Simulation summary

LiVMoO4Cl (P21/m) was studied in r2SCAN+U, where its Cl 3p orbital occupancy per atom equals 5.6 and its centroid of the occupied Cl 3p PDOS (E_VBM = 0) equals -4.36 eV.
Within r²SCAN, YbAg2Se2 (P-3m1) is found to have a mean ε2 over 800–2500 nm (interband only, no Drude term) of 4.7.
Within r2SCAN with HSE06 band edges, Se on Sb's site in TaRuSb (F-43m) (remark: further charges may be stable) is found to have a (+1/0) CTL above the VBM of 1.29 eV and a donor ionization energy (+1/0) of 0.01 eV.
CuScSnS4 (Imma, #74) (at 600 kelvin) was studied in r²SCAN, where its κ_lat (a axis) equals 2.3 W/(m K), its lattice thermal conductivity along [010] equals 2.3 W/(m K) and its c-axis lattice thermal conductivity equals 2.2 W/(m K).
Cs4HfSe4 (I-42m) was studied in r2SCAN+rVV10, where its calculated lowest direct energy gap with spin–orbit effects equals 3.03 eV.
Within r²SCAN, YMgPdCu (F-43m, #216) is found to have an elastic constant C11 of 117 GPa, an elastic constant C12 of 68.6 GPa and an elastic constant C44 of 16.6 GPa.
Within HSE06, BaScMg2In2 (P-3m1, #164) is found to have a lowest optical phonon frequency at Γ (imaginary shown as negative) of 63.93 cm⁻¹.
Within HSE06 + spin-orbit coupling, electrons in Li16Ta2ON8 (R-3) is found to have a maximum S²σ/τ at 300 K of 11 ×10¹⁰ W/(m K² s), a maximum S²σ/τ at 600 K of 27 ×10¹⁰ W/(m K² s) and a maximum S²σ/τ at 900 K of 39 ×10¹⁰ W/(m K² s).